Computed values

When HfZr3Zn4 [P4/mmm] is calculated with r2SCAN, the average net Bader charge per Hf atom is 1.08 e, the average net Bader charge per Zr atom is 1.10 e and the average net Bader charge per Zn atom is -1.09 e.
We ran r2SCAN+rVV10 on Y2BiSb [R-3m] and found that its average net Bader charge per Y atom is 1.72 e, its average net Bader charge per Bi atom is -1.67 e and its average net Bader charge per Sb atom is -1.77 e.
When K3Ag2O4 [#63] is calculated with r2SCAN, the average net Bader charge per K atom is 0.83 e, the average net Bader charge per Ag atom is 0.89 e and the average net Bader charge per O atom is -1.07 e.
We ran r2SCAN+rVV10 on PrNpO2I2 [#99] and found that its average net Bader charge per Pr atom is 2.11 e, its average net Bader charge per Np atom is 2.03 e, its average net Bader charge per O atom is -1.37 e and its average net Bader charge per I atom is -0.70 e.